{"compound": "LaScZn2 intermetallic", "space_group": "P4/mmm", "system": "neutral missing Sc atom (v_{Sc}), 32-atom supercell, referenced to the pure elements", "method": "hybrid DFT (HSE06)", "remark": "doubtful: it includes the strain energy of another functional's geometry", "formation energy [eV]": 2.09}
{"compound": "EuFe2P2", "space_group": "I4/mmm", "system": "neutral P vacancy, 25-atom cell, from the pure elements", "method": "DFT (r2SCAN)", "remark": "doubtful: it includes the strain energy of another functional's geometry", "formation energy [eV]": 3.70}
{"compound": "lithium calcium technetium hydride LiCa2TcH6", "space_group": "Fm-3m", "system": "neutral Tc antisite on the Li site (Tc_{Li}), 40-atom supercell, referenced to the pure elements", "method": "DFT (PBEsol)", "formation energy [eV]": 2.36}
{"compound": "In6P3As2Sb", "space_group": "Pm", "system": "neutral As self-interstitial (As_{i}), 24-atom supercell, referenced to the pure elements", "method": "hybrid DFT (HSE06)", "remark": "doubtful: it includes the strain energy of another functional's geometry", "formation energy [eV]": 2.40}
{"compound": "CdZn7S7Se", "space_group": "Pm", "system": "neutral S vacancy (site 4 of 7), 32-atom cell, from the pure elements", "method": "PBEsol+D3(BJ)", "remark": "doubtful: it includes the strain energy of another functional's geometry", "formation energy [eV]": 4.49}
{"compound": "lanthanum nickel ruthenium oxide La2NiRuO6", "space_group": "P21/c", "system": "neutral missing O atom (v_{O}), Wyckoff position 4e at (0.25, 0.7, 0.04), O-rich limit", "method": "r2SCAN+U", "formation energy [eV]": 4.55}
{"compound": "Au4FBr3", "space_group": "Cmm2", "system": "neutral F vacancy, 32-atom cell, from the pure elements", "method": "rev-vdW-DF2", "remark": "doubtful: it includes the strain energy of another functional's geometry", "formation energy [eV]": 2.51}
{"compound": "InAl3As4", "space_group": "I212121", "system": "neutral Li interstitial, 32-atom cell, from the pure elements", "method": "hybrid DFT (HSE06)", "remark": "doubtful: it includes the strain energy of another functional's geometry", "formation energy [eV]": 0.62}
{"compound": "ZrNi4Sn intermetallic", "space_group": "F-43m", "system": "neutral missing Sn atom (v_{Sn}), under tin-rich conditions", "method": "DFT (r2SCAN)", "formation energy [eV]": 1.09}
{"compound": "InAl7N8", "space_group": "Cm", "system": "neutral Al vacancy (site 2 of 5), 32-atom cell, from the pure elements", "method": "DFT (r2SCAN)", "formation energy [eV]": 9.02}
{"compound": "TaSiC2", "space_group": "R3m", "system": "neutral missing Ta atom (v_{Ta}), 28-atom supercell, referenced to the pure elements", "method": "DFT (r2SCAN)", "formation energy [eV]": 3.39}
{"compound": "C34H18O20Sr5", "space_group": "P-1", "system": "neutral O vacancy, site 2i at 0.27 0.04 0.85, O-rich", "method": "r2SCAN+rVV10", "formation energy [eV]": 5.01}
{"compound": "ScFeSi", "space_group": "Pnma", "system": "neutral Si vacancy, Si-rich", "method": "DFT (r2SCAN)", "formation energy [eV]": 3.00}
{"compound": "NaGeCl3", "space_group": "R3c", "system": "neutral Na vacancy, 30-atom cell, from the pure elements", "method": "DFT (PBEsol)", "formation energy [eV]": 3.42}
{"compound": "zirconium tantalum carbide ZrTa2C3", "space_group": "P-3m1", "system": "neutral missing C atom (v_{C}), under carbon-rich conditions", "method": "DFT (r2SCAN)", "formation energy [eV]": 0.51}
{"compound": "In2Cu2Te3S", "space_group": "C2", "system": "neutral missing Te atom (v_{Te}), under Te-rich growth conditions, 2a site at x = 0, y = 0.76, z = 0", "method": "r2SCAN+rVV10", "formation energy [eV]": 2.01}
{"compound": "alpha-GaPO4", "space_group": "P3121", "system": "neutral O vacancy, site 6c at 0.09 0.68 0.27, O-rich", "method": "DFT (r2SCAN)", "formation energy [eV]": 4.17}
{"compound": "silver vanadium fluoride Ag3VF8", "space_group": "C222", "system": "neutral missing Ag atom (Va_{Ag}) (2-fold site), 36-atom supercell, referenced to the pure elements", "method": "hybrid DFT (HSE06)", "remark": "doubtful: it includes the strain energy of another functional's geometry", "formation energy [eV]": 1.21}
{"compound": "K2FeC4O4", "space_group": "Fddd", "system": "neutral K vacancy, 44-atom cell, from the pure elements", "method": "hybrid DFT (HSE06)", "remark": "doubtful: it includes the strain energy of another functional's geometry", "formation energy [eV]": 2.76}
{"compound": "Al2In6P5As3", "space_group": "P1", "system": "neutral missing P atom (v_{P}) (site 3 of 5), 32-atom supercell, referenced to the pure elements", "method": "DFT (PBEsol)", "formation energy [eV]": 2.33}
{"compound": "Y5BSe4", "space_group": "I4/m", "system": "neutral Se antisite on the B site (Se_{B}), 40-atom supercell, referenced to the pure elements", "method": "DFT (r2SCAN)", "remark": "doubtful", "formation energy [eV]": -2.75}
{"compound": "MgLa2Y", "space_group": "C2/m", "system": "neutral Mg-on-Y antisite, 32-atom cell, from the pure elements", "method": "optPBE-vdW", "remark": "doubtful: it includes the strain energy of another functional's geometry", "formation energy [eV]": 0.17}
{"compound": "SnGe12Si", "space_group": "R3m", "system": "neutral missing Ge atom (v_{Ge}) (site 7 of 12), 42-atom supercell, referenced to the pure elements", "method": "DFT (PBEsol)", "remark": "doubtful: it relaxed to a cell whose proportions differ from the given one's by over 8%", "formation energy [eV]": 2.29}
{"compound": "Sr2Sb2O7", "space_group": "Imma", "system": "neutral O vacancy (site 1 of 3), 44-atom cell, from the pure elements", "method": "DFT (r2SCAN)", "formation energy [eV]": 4.32}